Task: estimate the DD-RSH-CAM result for interstitial H (Hᵢ) in columbite-type Nb₂MgO₆.
Answer: emission linewidth at 300 K for hole capture by the 0 charge state 0.76 eV

Q: What does r2SCAN with HSE06 band edges give for the P vacancy (V_P) in chalcopyrite GaAs₀.₅P₀.₅ (No. 122) (remark: further charges may be stable)?
A: The photoluminescence linewidth at 300 K for recombination of a conduction-band electron with the defect in charge state +1 is 0.33 eV.